Computed values

MgCdS2 (space group P-4m2) by BLYP => volume per atom 25.5 Å3/atom
Lu2O2Se (space group #164) by MACE-MPA-0+D3(BJ) (machine-learned potential) => volume per atom 15.8 Å3/atom